With DFT (PBE), we obtain for Mn17Ag3Sn3Sb3 (P31m, no. 157) a unit cell volume of 409.8 Å³, a number of atoms in the cell of 26 and a volume per atom of 15.76 Å³.
Calculations on Sb2SSeTe (R3m, no. 160) with DFT-LDA yield a unit cell volume (hexagonal axes) of 392.9 Å³ and a number of atoms in the cell of 15.
Calculations on WMo7N8 (P3m1) with PET-OMat-S (machine-learned potential) yield a unit cell volume of 162.0 Å³ and a number of formula units Z of 1.
Calculations on Pb4Ru4O13 (F-43m) with DFT (r2SCAN) yield a unit cell volume (Z = 4) of 1089 Å³.
Calculations on Ca2Sb2O7 (Imma, no. 74) with DFT (r2SCAN) yield a unit cell volume of 560.6 Å³, a number of atoms in the cell of 44 and a volume per atom of 12.74 Å³.
Calculations on GeTe (Cmc21, no. 36) with r2SCAN+rVV10 yield a unit cell volume of 227.2 Å³, a number of atoms in the cell of 8 and a volume per atom of 28.40 Å³.
Calculations on AgCuF6 (R-3, no. 148) with DFT (PBE) yield a unit cell volume (hexagonal axes, Z = 3) of 339.4 Å³ and a volume per atom of 14.14 Å³.
Calculations on K5SbTe (P4/mmm, no. 123) with DFT (PBE) yield a unit cell volume (Z = 1) of 297.0 Å³.